DFT results

With r²SCAN+rVV10, we obtain for TaAs (001) [I4<sub>1</sub>md] with a ZrC (100) [Fm-3m] overlayer, lattice match 2 a minimum interfacial distance of 2.15 Å.

With r²SCAN+rVV10, we obtain for Rh<sub>2</sub>Ba<sub>6</sub>PBr<sub>3</sub> (space group C2/m, no. 12) a m<sub>e</sub>* (DOS) of 1.7 m_e, a N<sub>C</sub> (300 K) of 5.6e+19 cm^-3, an energy separation to the next conduction band of 0.43 eV, a m<sub>h</sub> of 3.0 m_e, a m<sub>h</sub>* (DOS) of 4.3 m_e and an effective density of states for holes at room temperature of 2.2e+20 cm^-3.

With r²SCAN, we obtain for orthorhombic NaClO4 (space group Cmcm) an electron effective mass m* of 0.62 m_e.

With perturbation theory (r²SCAN), we obtain for Te<sub>8</sub>S (space group C2, no. 5) (temperature: 900, bands: hse06, carriers: electrons, doping: 19) an ion-clamped dielectric constant passed to AMSET of 23.7.

With r²SCAN, we obtain for K<sub>2</sub>PuB<sub>2</sub>O<sub>6</sub> (space group R-3m, no. 166) a m(Pu) of 3.56 Bohr magnetons.

With r²SCAN+rVV10, we obtain for In<sub>3</sub>HgF<sub>3</sub> (space group P2<sub>1</sub>/m, no. 11) a C<sub>abs</sub>/V of a small sphere in water (400–700 nm) of 14 μm²/μm³ and a C<sub>abs</sub>/V of a small sphere in water (700–1350 nm) of 4.9 μm²/μm³.

Calculations on Ga<sub>6</sub>ScAs<sub>7</sub> (space group R3m, no. 160) with r²SCAN yield an E<sub>form</sub> of -0.52 eV per atom.

With r²SCAN, we obtain for Pt<sub>5</sub>Ru<sub>3</sub> (space group P4/mmm, no. 123) an unscreened plasma frequency of 6.33 eV, a √⟨v_F²⟩ of 4.42 ×10⁵ m/s, a ρ<sub>0</sub> × λ of 5.91 ×10⁻¹⁶ Ω m², a minimum plasma frequency of 4.74 eV, a max. plasma freq. of 6.99 eV and a ρ<sub>0λ</sub> along the best axis of 4.83 ×10⁻¹⁶ Ω m².

With r²SCAN, we obtain for Zn<sub>2</sub>SrF<sub>6</sub> (space group P-31m, no. 162) a 11 component of the elastic stiffness tensor in Voigt notation of 117 GPa, a 12 component of the elastic stiffness tensor in Voigt notation of 66.3 GPa, a 13 component of the elastic stiffness tensor in Voigt notation of 58.8 GPa, a 33 component of the elastic stiffness tensor in Voigt notation of 85.9 GPa, a 44 component of the elastic stiffness tensor in Voigt notation of 38.0 GPa and a 15 component of the elastic stiffness tensor in Voigt notation of 13.3 GPa.

With r²SCAN, we obtain for GaZnCo (space group Pmmm, no. 47) an unscreened plasma frequency of 1.82 eV, a √⟨v_F²⟩ of 2.63 ×10⁵ m/s, a ρ<sub>0</sub> × λ of 47.7 ×10⁻¹⁶ Ω m², a minimum plasma frequency of 1.72 eV, a max. plasma freq. of 1.91 eV and a ρ<sub>0λ</sub> along the best axis of 34.1 ×10⁻¹⁶ Ω m².

With r²SCAN, we obtain for the (110) face of Al<sub>4</sub>AuSc<sub>5</sub> (space group P4/mmm, no. 123) (4.8 Å film) a calculated E<sub>g</sub> of 0.00 eV.

Calculations on Li on Si's site in LiSi2N3 (space group Cmc21) with r²SCAN with HSE06 band edges yield an emission linewidth at room temperature for electron capture by the -2 charge state of 0.68 eV.

With r²SCAN, we obtain for Sn<sub>3</sub>InRh<sub>4</sub>Sr<sub>2</sub> (space group P-4m2, no. 115) a bulk modulus B<sub>0</sub> of 98 GPa.

Calculations on Ti on CdSe(10-10) with r²SCAN with HSE06 band edges (remark: this method failed a lab check: a barrier's change between two contacts on one III–V crystal; this method failed a lab check: a barrier's change between two nitrides or other such compounds on Si or Ge) yield a φ<sub>Bn</sub> of -0.280 eV and a φ<sub>Bp</sub> of 1.70 eV.

With r²SCAN+rVV10 with HSE06 band edges, we obtain for CoF<sub>2</sub> (100) [P4<sub>2</sub>/mnm] grown on Ca<sub>3</sub>WO<sub>6</sub> (010) [P2<sub>1</sub>/c] a valence band step from Ca<sub>3</sub>WO<sub>6</sub> to CoF<sub>2</sub> of 0.31 eV and a conduction band step from Ca<sub>3</sub>WO<sub>6</sub> to CoF<sub>2</sub> of 0.65 eV.

With r²SCAN+rVV10, we obtain for PrAlO<sub>3</sub> (0001) [R-3c] with a Re (0001) [P6<sub>3</sub>/mmc] overlayer a minimum interfacial distance of 2.03 Å and an interfacial dipole of 1.82 eV.

With r²SCAN+rVV10, we obtain for CaZrO<sub>3</sub> (010) [Pnma] with an Au (100) [Fm-3m] overlayer (remark: this method failed a lab check: work of separation) an interfacial work of separation of 1.09 J m⁻².

With r²SCAN, we obtain for Ni<sub>2</sub>LaSb<sub>2</sub> (space group C2/m, no. 12) a color coordinate L* of 73, an a* coordinate in CIELAB color space of 2, a CIELAB b* (+ yellow, − blue) of 4 and a C*<sub>ab</sub> of 4.

With HSE, we obtain for In<sub>3</sub>Se (space group R-3m, no. 166) (remark: doubtful: it includes the strain energy of another functional's geometry) an E<sub>form</sub> of -0.22 eV per atom.

Calculations on Rh<sub>5</sub>Sc<sub>2</sub>Te (space group Pbam, no. 55) with r²SCAN yield a Sc-site V<sub>zz</sub> of -1.63 ×10²¹ V/m², a Sc-site field-gradient asymmetry parameter of 0.38, a modulus of the scandium nuclear quadrupole coupling e²Qq/h of 8.66 MHz, a highest-frequency Sc NQR line of 1.83 MHz, a Te-site V<sub>zz</sub> of 9.51 ×10²¹ V/m² and a Te-site field-gradient asymmetry parameter of 0.50.

Calculations on the (110) face of BiInPd<sub>2</sub>Ti<sub>2</sub> (space group I-42d, no. 122) (4.4 Å film) with r²SCAN yield an E<sub>vac</sub> − E<sub>VBM</sub> of 4.09 eV.

With r²SCAN, we obtain for Ta<sub>4</sub>Ni<sub>2</sub>S<sub>11</sub>O (space group Cm, no. 8) (remark: doubtful: the cell and its end members may not have kept one structure) a mixing enthalpy with respect to P42/mnm NiTa<sub>2</sub>O<sub>6</sub> and P42/mnm NiTa<sub>2</sub>S<sub>6</sub> of 33.92 meV/atom.

Calculations on Cu3Au(111) on W-ended WC(0001) (tungsten carbide structure) with r²SCAN+rVV10 yield an interfacial work of separation of 3.84 J m⁻², a W<sub>adh</sub> (upper limit 2 × metal surface energy) of 3.26 J m⁻², a Young's contact angle of 0 deg and an interfacial separation of 2.25 Å.

With r²SCAN+U, we obtain for Ni<sub>9</sub>ZnO<sub>10</sub> (space group P-1, no. 2) a formation energy relative to the convex hull of 13 meV/atom and a mass per unit volume of 6.80 g/cm^3.

With optB86b-vdW, we obtain for KRbGeI4 (space group Cmcm) a calculated E<sub>g</sub> of 1.04 eV.

Calculations on the (100) face of Mo<sub>2</sub>As<sub>3</sub> (space group C2/m, no. 12) (As-terminated, with As and As beneath) with r²SCAN yield a mean of the two principal surface stresses (tension positive) of 2.3 N/m.

With r²SCAN, we obtain for Al<sub>3</sub>PtY<sub>2</sub> (space group R-3m, no. 166) an Y-site V<sub>zz</sub> of 2.68 ×10²¹ V/m², an Y-site field-gradient asymmetry parameter of 0.00, an Al-site V<sub>zz</sub> of 1.21 ×10²¹ V/m², an Al-site field-gradient asymmetry parameter of 0.50, a modulus of the aluminum nuclear quadrupole coupling e²Qq/h of 4.29 MHz and a highest-frequency Al NQR line of 1.23 MHz.

Calculations on In<sub>2</sub>NiMg<sub>8</sub> (space group Immm, no. 71) with r²SCAN yield an average volume of magnesium atoms by Bader partitioning of 8.5 Å3, an average volume of nickel atoms by Bader partitioning of 55.9 Å3 and an average volume of indium atoms by Bader partitioning of 53.5 Å3.

Calculations on Pa<sub>2</sub>O<sub>2</sub>Cl<sub>5</sub> (space group Cmmm, no. 65) with r²SCAN+rVV10 yield a hole effective mass along the b axis of 17 m_e and a m<sub>h</sub>* along a of 37 m_e.

With r²SCAN, we obtain for In<sub>2</sub>Ag<sub>5</sub>La (space group P4/mmm, no. 123) a mass per unit volume of 8.77 g/cm^3, a decomposition energy ΔE<sub>d</sub> (compound minus competing phases) of 131 meV/atom, a cohesion energy of 3.01 eV per atom and a N(E<sub>F</sub>) of 0.36 per eV per atom.

Calculations on the (100) surface of Ca2Pd2Sb (space group Fdd2) with r²SCAN yield a surface energy of 0.79 J m⁻².

Calculations on Lu2CuO4 (space group I4/mmm) with optB88-vdW yield a density of states within about 0.2 eV of the Fermi energy of 0.096 states/eV per atom.